We ran r²SCAN on FeCr2Te4 in C2/m and found that its volume of the unit cell (Z = 2) is 342.2 Å³.

When CrRbS2 in C2/c, no. 15 is calculated with HSE06 (remark: doubtful: it relaxed to a cell whose proportions differ from the given one's by over 8%), the volume of the unit cell is 476.2 Å³ and the number of atoms in the cell is 16.

When Sn2Pb3MgTe6 in P3m1, no. 156 is calculated with r²SCAN+SOC, the volume of the unit cell (12 atoms) is 390.5 Å³.

We ran r²SCAN on fluorite-type PtSn2 in Fm-3m and found that its volume of the unit cell (12 atoms) is 272.7 Å³.

When SnTiTe4 in P3m1, no. 156 is calculated with LDA, the volume of the unit cell is 164.8 Å³ and the number of atoms in the cell is 6.

When chalcopyrite MgSiAs2 in I-42d, no. 122 is calculated with PET-MAD-S 1.6+D3(BJ) (machine-learned potential), the volume of the unit cell is 368.9 Å³, the number of atoms in the cell is 16 and the volume per atom is 23.06 Å³.

When Bi2PbO4 in C2/m, no. 12 is calculated with r²SCAN+rVV10, the volume of the unit cell (28 atoms) is 497.6 Å³ and the volume per atom is 17.77 Å³.

When fluorite-type CoSi2 in Fm-3m is calculated with HSE06, the volume of the unit cell is 148.6 Å³, the number of atoms in the cell is 12 and the volume per atom is 12.38 Å³.

When KNO2 in Imm2, no. 44 is calculated with PBEsol, the volume of the unit cell is 147.8 Å³, the number of formula units Z is 2 and the volume per atom is 18.48 Å³.

We ran r²SCAN on Ta2ScLaO8 in Cm, no. 8 and found that its volume of the unit cell is 321.5 Å³ and its number of formula units Z is 2.

We ran HSE06 on NiIr3Si2 in P-4m2, no. 115 and found that its volume of the unit cell (6 atoms) is 84.22 Å³.

When BiGa in P6_3/mmc, no. 194 is calculated with PBE, the volume of the unit cell is 108.0 Å³ and the number of formula units Z is 2.

When stage-1 RbC8 is calculated with r²SCAN, the volume of the unit cell is 960.5 Å³ and the number of formula units Z is 8.

When FeSb2 in Pnnm is calculated with revTPSS, the volume of the unit cell is 115.1 Å³ and the number of formula units Z is 2.

When Sn4Os3O14 in Pnnm is calculated with r²SCAN, the volume of the unit cell is 483.4 Å³, the number of formula units Z is 2 and the volume per atom is 11.51 Å³.

When Zn2Cd2S3Se in P3m1, no. 156 is calculated with PBE+D3(BJ), the volume of the unit cell is 181.9 Å³, the number of formula units Z is 1 and the volume per atom is 22.73 Å³.